{"compound": "Ba1 O6 Te2", "space_group": "Cmcm", "method": "r2SCAN0", "unit cell volume [Å³]": 518.8, "number of formula units Z": 4, "volume per atom [Å³]": 14.41}
{"compound": "Si8 Ti3 Zr1", "space_group": "Pmm2", "method": "r²SCAN", "unit cell volume [Å³]": 177.8, "number of formula units Z": 1}
{"compound": "CsCl-type CsI", "method": "PBE", "unit cell volume [Å³]": 101.6, "number of atoms in the cell": 2}
{"compound": "Ag1 Zn1", "space_group": "Fd-3m", "method": "PET-MAD-S 1.6 (machine-learned potential)", "unit cell volume (32 atoms) [Å³]": 504.9}
{"compound": "Ti2GaC", "space_group": "R-3m", "method": "PBEsol", "unit cell volume (hexagonal axes) [Å³]": 160.3, "number of formula units Z": 3}
{"compound": "Sc2AgZn", "space_group": "Pmma", "method": "r²SCAN", "unit cell volume [Å³]": 154.1, "number of formula units Z": 2}
{"compound": "B1 Co1 Cr1", "space_group": "Pnma", "method": "r²SCAN", "unit cell volume (12 atoms) [Å³]": 110.5, "volume per atom [Å³]": 9.210}
{"compound": "C1 Ti2 Tl1", "space_group": "P63/mmc", "method": "r²SCAN", "unit cell volume [Å³]": 122.2, "number of atoms in the cell": 8}
{"compound": "rock salt ZrC", "space_group": "Fm-3m", "method": "PBE", "unit cell volume [Å³]": 104.4, "number of atoms in the cell": 8, "volume per atom [Å³]": 13.05}
{"compound": "La2SnO", "space_group": "I-42d", "method": "r2SCAN+rVV10", "unit cell volume (16 atoms) [Å³]": 435.5}
{"compound": "Bi1 O6 Rh1 Te1", "space_group": "P-31c", "method": "r²SCAN", "unit cell volume [Å³]": 236.5, "number of atoms in the cell": 18}
{"compound": "Ca1 Rh1 Si1", "space_group": "P4/nmm", "method": "MACE-MPA-0 (machine-learned potential)", "unit cell volume [Å³]": 119.6, "number of atoms in the cell": 6}